Computed values

Within DFT-r2SCAN, CaSeO4 (calcium selenate) (space group Cmce) is found to have a vibrational entropy (50 K) of 8.4 J/(mol K), a vibrational entropy (100 K) of 33.6 J/(mol K), a vibrational entropy (200 K) of 82.8 J/(mol K), a vibrational entropy (298 K) of 123.0 J/(mol K), a vibrational entropy (600 K) of 210.0 J/(mol K) and a vibrational entropy (1000 K) of 281.4 J/(mol K).